At the PET-OMAD-S (machine-learned potential) level, NaI (space group Fm-3m) shows a unit cell volume of 263.2 Å³ and a number of atoms in the cell of 8.

At the r²SCAN+D3(BJ)-ATM level, calcium zinc oxide (Ca<sub>3</sub>ZnO<sub>4</sub>) (space group Pm) shows a unit cell volume (Z = 1) of 120.3 Å³ and a volume per atom of 15.03 Å³.

At the DFT (LDA) level, the Y-Cu compound Y<sub>3</sub>Cu (space group P4/mmm) shows a unit cell volume (Z = 1) of 98.08 Å³.

According to AM05, cubic SrTiO<sub>3</sub> (space group Pm-3m) has a unit cell volume of 59.15 Å³ and a number of atoms in the cell of 5.

At the r²SCANh level, BaBe2P2 (space group I4/mmm) shows a unit cell volume (Z = 2) of 180.4 Å³.

At the DFT (r2SCAN) level, Ba2Y2Ag2S4TeSe (space group Amm2) shows a unit cell volume of 651.9 Å³ and a number of atoms in the cell of 24.

According to MACE-MPA-0 (machine-learned potential), nickel boride (Ni<sub>2</sub>B) (space group P6<sub>3</sub>/mmc) has a unit cell volume (6 atoms) of 55.27 Å³ and a volume per atom of 9.212 Å³.

At the r²SCAN+U+rVV10 level, manganese palladium oxide (Mn<sub>2</sub>PdO<sub>6</sub>) (space group C2/m) shows a unit cell volume (Z = 2) of 194.2 Å³.

At the HSE12s level, the Fe-Ni-Ga compound Fe<sub>2</sub>Ni<sub>2</sub>Ga (space group R-3m) (remark: doubtful) shows a unit cell volume (hexagonal axes, 15 atoms) of 187.2 Å³ and a volume per atom of 12.48 Å³.

According to OFR2, the Hf-Rh-Cu-Zn compound HfRhCuZn (space group I-4m2) has a unit cell volume (8 atoms) of 116.7 Å³.

According to DFT (r2SCAN), the Sc-Cu-In compound ScCuIn (space group P6<sub>3</sub>/mmc) has a unit cell volume of 112.3 Å³ and a number of formula units Z of 2.

According to DFT-PBEsol, PtTeSe (space group P3m1) (remark: doubtful: it relaxed to a cell whose proportions differ from the given one's by over 8%) has a unit cell volume of 65.64 Å³ and a number of atoms in the cell of 3.